{"formula": "PrMgSn", "sg": "I4/mmm", "xc": "r2SCAN meta-GGA", "remark": "4f levels left out", "E_hull [meV atom⁻¹]": 0.0, "N(EF) [per eV per atom]": 0.42, "γ_band [mJ/(mol K²)]": 3.00, "density ρ [g/cm³]": 5.63, "formation energy E_f calculated with spin–orbit coupling (SOC) [eV/atom]": -0.701}
{"formula": "La3AuIn3Ge2", "sg": "P-62m", "xc": "r2SCAN meta-GGA", "E_hull [meV atom⁻¹]": 24, "cohesive energy per atom [eV/atom]": 4.14, "N(EF) [per eV per atom]": 0.58, "γ_band [mJ/(mol K²)]": 12.24, "density ρ [g/cm³]": 7.98, "formation energy E_f calculated with spin–orbit coupling (SOC) [eV/atom]": -0.795}